DFT results

r2SCAN+rVV10 predicts that GaPSe2S2 (space group P1) (at 300 kelvin) has a median mean free path of heat-carrying phonons of 58 nm, a median speed of heat-carrying phonons of 2.3 km s⁻¹ and a median lifetime of the phonons responsible for heat conduction of 24 ps. r²SCAN gives CuPN2 (space group I-42d) (at 600 K) a median mean free path of heat-carrying phonons of 100 nm, a median speed of heat-carrying phonons of 4.1 km s⁻¹ and a median lifetime of the phonons responsible for heat conduction of 23 ps. r²SCAN predicts that Cr2As (space group P-62m) has an average interband ε₂ between 800 and 2500 nm of 21. r2SCAN+rVV10 gives C20H24CuN18O8 (space group P-1) a B/G ratio of 2.85, a longitudinal wave velocity of 4.04 km s⁻¹, a transverse sound velocity of 1.97 km s⁻¹, a mean sound velocity vm of 2.22 km s⁻¹, a TD of 311 K and a minimum lattice contribution to the thermal conductivity of 0.98 W/m·K. DD-RSH-CAM gives a sodium antisite on the lead site in NaPbB5O9 (space group P2_1/c) (remark: further charges may be stable) a (0/-) thermodynamic transition level above the valence band edge of 2.48 eV and a (0/-) thermodynamic transition level below the conduction band edge of 5.37 eV. r²SCAN predicts that Y2Ni2In (space group P4/mbm) has a plasma energy ħω_p of 3.80 eV, an RMS Fermi velocity of 4.18 ×10⁵ m/s, an interconnect figure of merit ρλ of 15.7 ×10⁻¹⁶ Ω m², a lowest Drude plasma frequency of 3.45 eV, a plasma frequency along the direction where it is highest of 4.41 eV and a ρλ product along the best axis of 12.6 ×10⁻¹⁶ Ω m². r²SCAN predicts that K2MnRh2S6 (space group C2/m) has an energy above the ground-state hull of 0.0 meV/atom, a cohesive energy of 3.99 eV per atom and a density of 3.74 g/cm³. r2SCAN + SOC gives TaCoNi2 (space group I4/mmm) an orbital moment of Co for c-axis magnetisation of 0.078 μ_B, an orbital moment of Ni for c-axis magnetisation of 0.019 μ_B, a m_orb(Co) for M ∥ [1 −1 0] of 0.045 μ_B and a m_orb(Ni) for M ∥ [1 −1 0] of 0.015 μ_B. r²SCAN predicts that the (110) surface of Tb2MgGe2 (space group P4/mbm) (ending in half a plane of Mg over Tb) has a γ_surf of 1.41 J m⁻². r²SCAN gives Gd3CoNi (space group C2/m) a Gd 5d orbital occupancy per atom of 2.2, an occupied Gd 5d band center relative to the Fermi level of -1.73 eV, a Gd 4f orbital occupancy per atom of 7.0, an occupied Gd 4f band center relative to the Fermi level of -5.30 eV, a Co 3d orbital occupancy per atom of 7.8 and an occupied Co 3d band center relative to the Fermi level of -2.08 eV. r²SCAN gives Sr2MgAl3Ge4 (space group P-4m2) a minimum Al–Ge interatomic distance of 2.55 Å, a minimum Mg–Ge interatomic distance of 2.71 Å and a minimum Sr–Ge interatomic distance of 3.34 Å. r²SCAN gives ScAg6Zn8 (space group R-3) an avg. Bader charge (Sc) of 1.58 e, an avg. Bader charge (Ag) of -0.30 e and an avg. Bader charge (Zn) of 0.03 e.